First-principles data

Calculations on Al2GeO5 (Pnma) with DFT-r2SCAN yield a unit cell volume (32 atoms) of 351.4 Å³ and a volume per atom of 10.98 Å³.
Calculations on rhombohedral CuInBr4 (R-3m) with DFT-PBEsol yield a volume of the conventional unit cell (hexagonal axes) of 477.7 Å³ and a number of atoms in the cell of 18.
With r2SCAN+U, we obtain for hexagonal Cu3Ta7O19 (P63/mcm) a volume of the unit cell of 661.2 Å³, a number of atoms in the cell of 58 and a volume per atom of 11.40 Å³.
With DFT-r2SCAN, we obtain for orthorhombic ThFe2SiC (Cmcm) a unit-cell volume (Z = 4) of 297.6 Å³.
With PET-OMat-S (machine-learned potential), we obtain for Ta3MoRh2Co2 (Fmm2) a conventional cell volume (Z = 4) of 472.9 Å³.
With DFT-r2SCAN, we obtain for hexagonal TiNbB4 (P6/mmm) a volume of the unit cell (Z = 1) of 53.17 Å³.
With PET-OMAD-S (machine-learned potential), we obtain for In2GaAl4Sb7 (Imm2) a cell volume V (Z = 2) of 853.1 Å³ and a volume per atom of 30.47 Å³.
With DFT-r2SCAN, we obtain for orthorhombic CoNi3 (Pmmm) a volume of the unit cell (4 atoms) of 42.24 Å³.